DFT results

P-3m1 Sc2C(0001) on P21/c As2Se3(010)
functional: r2SCAN+rVV10
remark: this method failed a lab check: work of separation
work of separation per unit area: 2.95 J/m2

hexagonal Cr₂AlC (0001)/trigonal MgBr₂ (0001) junction
functional: r2SCAN+rVV10
remark: this method failed a lab check: work of separation
work of separation per unit area: 0.352 J/m2

Cmcm SrSn(010) on Cmcm NiB(010)
functional: r2SCAN+rVV10
work of separation per unit area: 1.29 J/m2
shortest nearest-neighbour distance across the interface: 2.73 Å
work function difference (film minus the substrate): -3.07 eV

Au(001) on Al2O3(100) (β-gallia structure)
functional: r2SCAN+rVV10
remark: this method failed a lab check: a work of adhesion's change between two substrates
interface separation energy: 0.56 J/m2
work of adhesion (capped at twice the metal surface energy): 0.56 J/m2
equilibrium wetting angle θeq: 127 deg
experimental value: Au on Al2O3: work of adhesion = 0.265 J/m² (liquid metal, sessile drop)